Calculated properties

ScRh4CuIn2 (space group P4/mmm) by r²SCAN => ε1 at 633 nm 3.6, Im(ε) at 633 nm 25
TaN(10-10) [P-6m2]/B6P(10-11) stack by r²SCAN+rVV10 (remark: this method failed a lab check: work of separation) => ideal work of separation (W_sep) 1.70 J/m²